With r2SCAN, we obtain for NbCoB$_{4}$ [P6/mmm] a permittivity at 633 nm (ε1) of 1.5 and a permittivity at 633 nm (ε2) of 23.